{"formula": "tetragonal BaF₄Pb", "sg": "P4/nmm", "xc": "rev-vdW-DF2", "exfoliation energy [meV/Å²]": 14.6}